DFT results

## Ni1 Se4 W1 (space group P2/c)
DFT-r2SCAN results
remark: without LO-TO splitting
top optical phonon: 257 cm-1

## CaMgSbCl (space group R-3m), on the lattice of CaMgAsCl
r2SCAN+D3(BJ) results
remark: without LO-TO splitting
top optical phonon: 311 cm-1